Calculated properties

According to r2SCAN+rVV10, C₁₀H₁₂N₆O (C2/c) has a 2p orbital population per N atom (occupied states) of 3.1 and a mean energy of the filled nitrogen 2p states measured from the valence band edge of -4.25 eV.